Computed values

Compound & Symmetry & Theory & Remark & Result \\
\hline
V4ZnCuC2 & P-6m2 & PBEsol & - & volume per atom 11.4 Å³/atom \\
Fm$\bar{3}$m Cu(111)/Pmc2$_1$ AlGaN$_2$(010) [wurtzite (10-10)] junction, fit 4 & - & r²SCAN+rVV10 & this method failed a lab check: work of separation & work of separation W$_{sep}$ 1.98 J/m² \\